crystal; space group; functional; result
Sc2Pt9Bi; P4/mmm; r2SCAN; "energy above the hull (EAH) 39 meV atom⁻¹; E_coh per atom 5.88 eV per atom; total DOS at the Fermi energy 0.51 per eV per atom; bare Sommerfeld coefficient 14.5 mJ/(mol K²); mass per unit volume 17.37 g/cm3; formation energy per atom including spin-orbit coupling -0.701 eV per atom"
Au11Ba; I41/amd; r2SCAN; "energy above the hull (EAH) 15 meV atom⁻¹; E_coh per atom 3.54 eV per atom; total DOS at the Fermi energy 0.29 per eV per atom; bare Sommerfeld coefficient 8.3 mJ/(mol K²); mass per unit volume 15.79 g/cm3; formation energy per atom including spin-orbit coupling -0.231 eV per atom"
MgHf2ZrN; P4/mmm; r2SCAN; "energy above the hull (EAH) 100 meV atom⁻¹; E_coh per atom 5.72 eV per atom; total DOS at the Fermi energy 0.57 per eV per atom; bare Sommerfeld coefficient 6.75 mJ/(mol K²); mass per unit volume 9.01 g/cm3; formation energy per atom including spin-orbit coupling -0.741 eV per atom"
CaNbNi10; Pmmm; r2SCAN; "energy above the hull (EAH) 89 meV atom⁻¹; E_coh per atom 4.63 eV per atom; total DOS at the Fermi energy 0.79 per eV per atom; bare Sommerfeld coefficient 22.3 mJ/(mol K²); mass per unit volume 7.86 g/cm3"
BaGa2Pt3; P6/mmm; r2SCAN; "energy above the hull (EAH) 0.0 meV atom⁻¹; E_coh per atom 5.02 eV per atom; total DOS at the Fermi energy 0.27 per eV per atom; bare Sommerfeld coefficient 3.90 mJ/(mol K²); mass per unit volume 12.47 g/cm3; formation energy per atom including spin-orbit coupling -0.861 eV per atom"
Mn3Zn; P4/mmm; r2SCAN; "energy above the hull (EAH) 5 meV atom⁻¹; E_coh per atom 2.85 eV per atom; total DOS at the Fermi energy 0.55 per eV per atom; bare Sommerfeld coefficient 5.16 mJ/(mol K²); mass per unit volume 6.59 g/cm3"
Ruddlesden-Popper BaGd2Mn2O7; P42/mnm; r2SCAN+U; "energy above the hull (EAH) 3 meV atom⁻¹; total DOS at the Fermi energy 0.09 per eV per atom; bare Sommerfeld coefficient 2.5 mJ/(mol K²); mass per unit volume 7.25 g/cm3"
Fe6LuSn6; P6/mmm; r2SCAN; "energy above the hull (EAH) 59 meV atom⁻¹; E_coh per atom 4.05 eV per atom; total DOS at the Fermi energy 0.42 per eV per atom; bare Sommerfeld coefficient 12.7 mJ/(mol K²); mass per unit volume 9.01 g/cm3; formation energy per atom including spin-orbit coupling -0.056 eV per atom"
CmSiO4; I41/amd; r2SCAN; "energy above the hull (EAH) 101 meV atom⁻¹; E_coh per atom 6.27 eV per atom; total DOS at the Fermi energy 0.40 per eV per atom; bare Sommerfeld coefficient 1.14 ×10⁻⁴ k_B/K per atom; mass per unit volume 7.34 g/cm3; total magnetization 6 μB per formula unit"
MnSi2WY; I-4m2; r2SCAN; "energy above the hull (EAH) 56 meV atom⁻¹; E_coh per atom 5.43 eV per atom; total DOS at the Fermi energy 0.55 per eV per atom; bare Sommerfeld coefficient 6.50 mJ/(mol K²); mass per unit volume 7.48 g/cm3; formation energy per atom including spin-orbit coupling -0.496 eV per atom"
FeMn2O5; Cmcm; r2SCAN+U; "energy above the hull (EAH) 54 meV atom⁻¹; total DOS at the Fermi energy 0.13 per eV per atom; bare Sommerfeld coefficient 2.40 mJ/(mol K²); mass per unit volume 4.63 g/cm3"
FeMnMo; R-3m; r2SCAN; "energy above the hull (EAH) 149 meV atom⁻¹; E_coh per atom 4.36 eV per atom; total DOS at the Fermi energy 0.84 per eV per atom; bare Sommerfeld coefficient 5.97 mJ/(mol K²); mass per unit volume 8.89 g/cm3"
Ir2RuV3; P4/mmm; r2SCAN; "energy above the hull (EAH) 86 meV atom⁻¹; E_coh per atom 6.19 eV per atom; total DOS at the Fermi energy 0.86 per eV per atom; bare Sommerfeld coefficient 12.18 mJ/(mol K²); mass per unit volume 12.94 g/cm3; formation energy per atom including spin-orbit coupling -0.429 eV per atom"
Bi3Te4; C2/m; r2SCAN+rVV10; "energy above the hull (EAH) 107 meV atom⁻¹; E_coh per atom 2.67 eV per atom; total DOS at the Fermi energy 0.38 per eV per atom; bare Sommerfeld coefficient 6.23 mJ/(mol K²); mass per unit volume 7.34 g/cm3; formation energy per atom including spin-orbit coupling -0.099 eV per atom"
Rb3Ag2NiCl9; P-3m1; r2SCAN+U+rVV10; "energy above the hull (EAH) 32 meV atom⁻¹; total DOS at the Fermi energy 0.25 per eV per atom; bare Sommerfeld coefficient 8.8 mJ/(mol K²); mass per unit volume 3.81 g/cm3"
Ga3Ir2Ru; Cmmm; r2SCAN; "energy above the hull (EAH) 4 meV atom⁻¹; E_coh per atom 5.31 eV per atom; total DOS at the Fermi energy 0.19 per eV per atom; bare Sommerfeld coefficient 2.64 mJ/(mol K²); mass per unit volume 14.08 g/cm3; formation energy per atom including spin-orbit coupling -0.443 eV per atom"